formula, symmetry, method, cell volume V [Å³], number of formula units Z
germanium dioxide, Cmc21, r²SCAN+rVV10, 128.3, 4